MPB, on r2SCAN with the gap of HSE06 run on AgCuZnSiTe4 (space group Pc), gap: HSE06, wavelength: 1550, height: 310 finished: minimum pitch between two waveguides at 1550 nm = 1218 nm
MPB, on r2SCAN with the gap of G0W0 from r2SCAN run on Cd8TeSe7 (space group F-43m), gap: G0W0, wavelength: 1550, height: 310 finished: minimum pitch between two waveguides at 1550 nm = 1614 nm